Simulation summary

Na4YSc3Se8 (space group R-3m)
functional: r2SCAN shifted to the HSE06 gap
RI at 589 nm (polarization ⊥ c): 2.75
refractive index nc at 589 nm: 2.48

C13H19ClO3 (space group P-1)
functional: r2SCAN+rVV10 shifted to the HSE06 gap
refractive index at 46° from [001] at a wavelength of 589 nm: 1.63
refractive index for 589 nm light polarised at an angle of 14° to the b-axis: 1.65
refractive index at 44° from [001] at a wavelength of 589 nm: 1.68

fergusonite PrNbO4
functional: r2SCAN shifted to the HSE06 gap
refractive index along the b axis at 589 nm: 2.07
refractive index n for 589 nm light polarised nearly normal to the b–c plane: 2.11
refractive index at 6° from [001] at a wavelength of 589 nm: 2.16

Sn2SBrCl (space group P2/c)
functional: r2SCAN+rVV10 shifted to the HSE06 gap
refractive index along the b axis at 589 nm: 2.80
refractive index at 6° from [001] at a wavelength of 589 nm: 2.86
refractive index n for 589 nm light polarised nearly normal to the b–c plane: 3.20

Rb2PaPo3 (space group C2/m)
functional: r2SCAN+rVV10 shifted to the HSE06 gap
index of refraction at 589 nm for light polarized perpendicular to the ab-plane: 2.37
refractive index along the b axis at 589 nm: 2.52
n (E ∥ a, λ = 589 nm): 2.53

calcium iron oxide (Ca2Fe2O5) (space group Pbam)
functional: r2SCAN+U shifted to the HSE06 gap
n (E ∥ a, λ = 589 nm): 2.14
refractive index along the b axis at 589 nm: 2.17
refractive index nc at 589 nm: 2.24

KMn(CO3)(PO4) (space group P21)
functional: r2SCAN+U shifted to the HSE06 gap
refractive index at 589 nm in a direction 14° from the a axis: 1.80
refractive index along the b axis at 589 nm: 1.82
refractive index at 23° from [001] at a wavelength of 589 nm: 2.05

Na3Rh3GeO8 (space group R-3m)
functional: r2SCAN shifted to the HSE06 gap
RI at 589 nm (polarization ⊥ c): 2.34
refractive index nc at 589 nm: 1.99

PbHgPuBr6 (space group P312)
functional: r2SCAN+rVV10 shifted to the HSE06 gap
RI at 589 nm (polarization ⊥ c): 1.87
refractive index nc at 589 nm: 1.79

CaZr(PO4)2 (space group Pnma)
functional: r2SCAN shifted to the HSE06 gap
n (E ∥ a, λ = 589 nm): 1.75
refractive index along the b axis at 589 nm: 1.70
refractive index nc at 589 nm: 1.73

bismuth indium tin sulfide (BiInSn2S5) (space group Cmc21)
functional: r2SCAN+rVV10 shifted to the HSE06 gap
n (E ∥ a, λ = 589 nm): 4.48
refractive index along the b axis at 589 nm: 3.65
refractive index nc at 589 nm: 4.10

Sr2TeSe (space group R3m)
functional: r2SCAN+rVV10 shifted to the HSE06 gap
RI at 589 nm (polarization ⊥ c): 2.40
refractive index nc at 589 nm: 2.49

TiH2Br3 (space group P63/mmc)
functional: r2SCAN+U+rVV10 shifted to the HSE06 gap
RI at 589 nm (polarization ⊥ c): 1.94
refractive index nc at 589 nm: 2.14

CsBO2 (space group R-3c)
functional: r2SCAN shifted to the HSE06 gap
RI at 589 nm (polarization ⊥ c): 1.62
refractive index nc at 589 nm: 1.56

cesium thallium bismuth bromide (CsTl2BiBr6) (space group R3)
functional: r2SCAN+rVV10 shifted to the HSE06 gap
RI at 589 nm (polarization ⊥ c): 2.11
refractive index nc at 589 nm: 2.09

strontium gallium ruthenium oxide (Sr4GaRuO8) (space group Cmmm)
functional: r2SCAN shifted to the HSE06 gap
n (E ∥ a, λ = 589 nm): 2.28
refractive index along the b axis at 589 nm: 2.18
refractive index nc at 589 nm: 2.27